Calculated properties

r2SCAN+rVV10 run on ScSn2SbS6 (001) (space group P-1) finished: surface ionization energy = 5.62 eV